First-principles data

formula; space group; method; calculated energy gap [eV]
RhSi3P2; P1; hybrid DFT (HSE06); 0.98